iron silicide (Fe5Si) in P-3m1; r²SCAN; B0: 177 GPa
Ba4As2Te in I41/amd; r²SCAN+rVV10; B0: 23 GPa
Mg-Ti-Pd-Pt compound MgTiPdPt in F-43m; r²SCAN; B0: 157 GPa
cubic perovskite MgKCl3; GGA-PBEsol; B0: 35 GPa
scandium gallium magnesium oxide (ScGaMgO4) in R3m; MACE-MPA-0 (machine-learned potential); B0: 153 GPa
Hf-Pd-In compound Hf2Pd2In in P4/mbm; r²SCAN; B0: 147 GPa
barium gold tin sulfide (BaAu2SnS4) in I222; PET-OMat-S (machine-learned potential); B0: 25 GPa
barium tungsten oxide (BaWO4) in I41/amd; HSE; B0: 54 GPa; vs lab value: BaWO4 (I41/a): bulk modulus 57 GPa